{"formula": "rhombohedral Ga3Pd4Sc", "sg": "R-3m, No. 166", "xc": "r²SCAN", "occupation n_4p per Ga atom": 2.2, "band center ε_4p − E_F of occupied Ga states [eV]": -3.81}
{"formula": "Cr3B7O13F", "sg": "F-43c", "xc": "r2SCAN+U", "occupation n_2p per F atom": 5.8, "band center ε_2p − E_VBM of occupied F states [eV]": -1.97}